Within HSE06 hybrid DFT, Li2InAlS2Se2 (C2) is found to have a unit cell volume of 366.5 Å³ and a number of formula units Z of 2.

Within r2SCAN meta-GGA, SrCaSi3 (Cmcm) is found to have a unit cell volume (20 atoms) of 462.0 Å³.